Crystal & Space group & System & Method & Remark & Result & observed \\
\hline
B2 RuAl & Pm-3m & -1% biaxial strain in the (001) plane & PBEsol & - & density 8.153 g/cm³; mean distance to the nearest neighbour 2.568 Å; shortest distance from Al to its first shell of neighbours 2.568 Å; longest distance from Al to its first shell of neighbours 2.568 Å; strain normal to the (001) plane 0.961 % & unstrained RuAl (B2, Pm-3m): density = 7.95 g/cm³ \\
NaCsO & Pnma & - & r2SCAN+rVV10 & - & computed least direct gap 2.62 eV & - \\
CuGa2Se3I & Cm & - & r2SCAN+rVV10 & - & density 5.39 g/cm³; energy above competing phases 19 meV/atom; cohesive energy 3.40 eV/atom & - \\
MoReN₂O₂ & Pc & under an applied pressure of 2 GPa & r2SCAN & - & density of states within about 0.4 eV of the Fermi level 0.297 states/eV per atom & - \\
SnMgO₃ & R32 & same cell size and shape as CdSnO₃ & PBE0@PBE & - & computed smallest direct gap 3.848 eV & - \\
IrLu₃ & Pnma & - & r2SCAN+rVV10 & - & volume 24.1 Å³ per atom & - \\
haydeeite (Cu₃MgO₆H₆Cl₂) & - & - & r2SCAN+rVV10 & - & computed least direct gap 1.53 eV & - \\
K₁₂VO₁₆P₃ & Pm & without spin polarization & r2SCAN & - & volume 17.1 Å³ per atom & - \\
NbRu2Be & Fm-3m & - & r2SCAN & - & formation energy -0.34 eV per atom & - \\
AlB2-type YB2 & P6/mmm & +0.75% biaxial strain in the (10-10) plane & WC & - & density of states within about 0.2 eV of the Fermi level 0.334 states/eV per atom; mean Fermi velocity 5.995 10⁵ m/s; energy relative to the unstrained cell 1.661 meV/atom; mean in-plane stress, positive in tension 3.087 GPa & - \\
VMgNaO₄ & Cmcm & - & r2SCAN & - & density 3.25 g/cm³; energy above competing phases 6 meV/atom; cohesive energy 5.35 eV/atom & - \\
AuCuLu₂Se₄ & P3m1 & - & a calculation of effective masses (r2SCAN on HSE06's structure, without spin-orbit coupling) & - & hole mass in the lightest direction 0.539 mₑ; hole mass in the heaviest direction 1.32 mₑ; holes' distance to the next band at their edge 0.00 eV & - \\
PtCu3 & Pm-3m & +1.5% biaxial strain in the (111) plane, other dimensions held & SevenNet-l3i5 (machine-learned potential) & - & energy relative to the unstrained cell 6.681 meV/atom; mean in-plane stress, positive in tension 5.271 GPa & - \\
TiMg₂SiO₆ & R3 & - & PBEsol & doubtful & hole mass (harmonic mean over directions) 1.605 m_e & - \\
MoO₂F₂ & R3 & - & DD-r2SCANH with spin-orbit coupling & - & excess of the least direct gap over the band gap by DD-r2SCANH 0.06 eV & - \\
tetragonal rutile SnO₂ & - & - & GW (G₀W₀@PBE) & - & computed band gap 2.28 eV & band gap = 3.7 eV (rutile) \\